Calculated properties

compound, space group, theory, calculated direct gap Eg^dir [eV], calculated band gap with SOC [eV], calculated min. direct gap (incl. SOC) [eV]
Ba4SbAsI2, P2/m, hybrid DFT (HSE06), 1.49, 1.39, 1.39